First-principles data

formula; space group; system; functional; result; expt.
Cl; P2_1/c, no. 14; -; rev-vdW-DF2; B0 10 GPa; Cl (solid, Cmce): bulk modulus = 13.1 GPa
C12H17MnN3; P-1, no. 2; -; r2SCAN+rVV10; volume per atom 9 Å³ per atom; -
Ta3NbIr5; Imm2, no. 44; -; MACE-MPA-0 (machine-learned potential); ΔEf -0.6 eV/atom; -
Ba2SiP2; P2_1/c, no. 14; n-type carriers; HSE06 with spin–orbit coupling; "thermoelectric power at 600 K and a carrier density of 1e+18 cm⁻³ -555 μV K⁻¹; thermoelectric power at 600 K and a carrier density of 1e+19 cm⁻³ -359 μV K⁻¹; thermoelectric power at 600 K and a carrier density of 1e+20 cm⁻³ -177 μV K⁻¹; thermoelectric power at 600 K and a carrier density of 1e+21 cm⁻³ -56 μV K⁻¹"; -